According to r2SCAN+rVV10, a-Sn₀.₆₃Zn₀.₂Al₀.₁₇Ox (remark: a learned potential made the glass) has a glass-limit thermal conductivity at room temperature from Cahill's formula of 1.0 W/m·K, a Cahill minimum lattice thermal conductivity κ_min at high temperature of 1.2 W/m·K, a longitudinal acoustic velocity of 5.48 km/s and a transverse sound speed c_T of 2.87 km/s.
According to r2SCAN+rVV10, a-Si–As–Sb–Se (18 at.% Si, 19 at.% As, 5 at.% Sb and 58 at.% Se) (remark: a learned potential made the glass; its conductivities tend to be high) has a glass-limit thermal conductivity at room temperature from Cahill's formula of 0.26 W/m·K, a Cahill minimum lattice thermal conductivity κ_min at high temperature of 0.26 W/m·K, a longitudinal acoustic velocity of 2.19 km/s and a transverse sound speed c_T of 1.16 km/s.
According to r2SCAN+rVV10, amorphous Ge20Se71S9 (remark: a learned potential made the glass; its conductivities tend to be high) has a glass-limit thermal conductivity at room temperature from Cahill's formula of 0.24 W/m·K, a Cahill minimum lattice thermal conductivity κ_min at high temperature of 0.24 W/m·K, a longitudinal acoustic velocity of 2.06 km/s and a transverse sound speed c_T of 1.10 km/s.
According to r2SCAN+rVV10, amorphous Ti50La26Si24 oxide (remark: a learned potential made the glass) has a glass-limit thermal conductivity at room temperature from Cahill's formula of 1.0 W/m·K, a Cahill minimum lattice thermal conductivity κ_min at high temperature of 1.1 W/m·K, a longitudinal acoustic velocity of 5.50 km/s and a transverse sound speed c_T of 2.92 km/s.
According to r2SCAN+rVV10, amorphous Ge30Sb10Se60 (remark: a learned potential made the glass; its conductivities tend to be high) has a glass-limit thermal conductivity at room temperature from Cahill's formula of 0.29 W/m·K, a Cahill minimum lattice thermal conductivity κ_min at high temperature of 0.29 W/m·K, a longitudinal acoustic velocity of 2.42 km/s and a transverse sound speed c_T of 1.29 km/s.
At the r2SCAN+rVV10 level, a-Sn₀.₅₇Ga₀.₂₃Ge₀.₂Ox (remark: a learned potential made the glass) shows a glass-limit thermal conductivity at room temperature from Cahill's formula of 0.95 W/m·K, a Cahill minimum lattice thermal conductivity κ_min at high temperature of 1.1 W/m·K, a longitudinal acoustic velocity of 5.17 km/s and a transverse sound speed c_T of 2.67 km/s.
According to r2SCAN+rVV10, amorphous Zn74In26 oxide (remark: a learned potential made the glass) has a glass-limit thermal conductivity at room temperature from Cahill's formula of 0.91 W/m·K, a Cahill minimum lattice thermal conductivity κ_min at high temperature of 1.0 W/m·K, a longitudinal acoustic velocity of 4.99 km/s and a transverse sound speed c_T of 2.41 km/s.
According to r2SCAN+rVV10, a-Al-Sc-O-N (cation ratio Al:Sc = 80:20, N/(N+O) = 0.35) (remark: a learned potential made the glass) has a glass-limit thermal conductivity at room temperature from Cahill's formula of 1.4 W/m·K, a Cahill minimum lattice thermal conductivity κ_min at high temperature of 1.9 W/m·K, a longitudinal acoustic velocity of 8.39 km/s and a transverse sound speed c_T of 4.56 km/s.